GFN1-xTB (tight binding) run on rhombohedral In4AlP5 (space group R3m, #160) finished: unit cell volume (hexagonal axes, 30 atoms) = 762.7 Å³
r²SCAN run on orthorhombic KLuTi2O6 (space group Amm2, #38) finished: volume of the unit cell = 234.9 Å³, number of formula units Z = 2, volume per atom = 11.75 Å³
LDA run on trigonal SnGeTe4 (space group P-3m1, #164) finished: unit cell volume = 169.8 Å³, number of formula units Z = 1, volume per atom = 28.30 Å³
PBE+D3(BJ) run on trigonal ZrSnS3Se (space group P3m1, #156) finished: cell volume V (6 atoms) = 137.4 Å³
r²SCAN run on cubic Nb6PdGa (space group Pm-3, #200) finished: volume of the conventional unit cell (Z = 1) = 138.1 Å³
GGA-PBEsol run on hexagonal MoN (space group P63/mmc, #194) finished: cell volume V (Z = 6) = 149.2 Å³
GGA-PBEsol run on monoclinic Cd2HfO4 (space group C2/m, #12) finished: unit cell volume = 188.1 Å³, number of formula units Z = 2
r2SCAN+rVV10 run on tetragonal Rb4Tl4ZnTe5 (space group I-4, #82) finished: unit-cell volume (28 atoms) = 1182 Å³
LDA run on tetragonal Ti3NbCo2 (space group P4/mmm, #123) finished: unit cell volume = 81.79 Å³, number of atoms in the cell = 6
r²SCAN run on monoclinic SnNb2O6 (space group C2/c, #15) finished: unit-cell volume = 468.9 Å³, number of atoms in the cell = 36, volume per atom = 13.03 Å³
r2SCAN+rVV10 run on rhombohedral KCd4P3 (space group R-3m, #166) finished: unit cell volume (hexagonal axes, 24 atoms) = 577.4 Å³, volume per atom = 24.06 Å³
MACE-MPA-0 (machine-learned potential) run on Cu3Ag2Zn (space group Cmmm) finished: cell volume (24 atoms) = 345.8 Å³, volume per atom = 14.41 Å³
r²SCAN run on Mg2ZnO3 (space group P-6m2) finished: unit cell volume = 133.0 Å³, number of formula units Z = 2, volume per atom = 11.08 Å³
PBEsol+D3 run on tetragonal KGaGeO4 (space group I-4, #82) finished: cell volume V (14 atoms) = 222.3 Å³
GGA-PBEsol run on orthorhombic CoPtSi2 (space group Pmc21, #26) finished: volume of the unit cell = 104.5 Å³, number of formula units Z = 2, volume per atom = 13.06 Å³
r2SCAN+D4 run on triclinic As8S14 (space group P-1, #2) finished: conventional cell volume = 594.0 Å³, number of formula units Z = 1, volume per atom = 27.00 Å³
r²SCAN run on HfTa5W6 (space group Immm) finished: cell volume (Z = 2) = 408.2 Å³
r²SCAN run on V2Nb2CN3 (space group P4mm) finished: unit-cell volume (8 atoms) = 79.43 Å³
optPBE-vdW run on tetragonal C4H8I4Sn (space group P-421c, #114) finished: volume of the conventional unit cell = 666.9 Å³, number of formula units Z = 2, volume per atom = 19.61 Å³
r²SCAN run on tetragonal CoPd5P (space group P4/mmm, #123) finished: unit cell volume = 102.3 Å³, number of formula units Z = 1, volume per atom = 14.62 Å³
r²SCAN run on YSc2In2N5 (space group I4mm) finished: unit-cell volume = 253.3 Å³, number of formula units Z = 2
MACE-MPA-0 (machine-learned potential) run on tetragonal RuCoSi2 (space group P4/mmm, #123) finished: conventional cell volume (4 atoms) = 46.49 Å³, volume per atom = 11.62 Å³
r²SCAN run on tetragonal SrAg4In8 (space group I4/mmm, #139) finished: unit cell volume (26 atoms) = 599.6 Å³
r2SCAN+rVV10 run on triclinic C6H22CuN4O8 (space group P-1, #2) finished: unit-cell volume (41 atoms) = 306.7 Å³, volume per atom = 7.480 Å³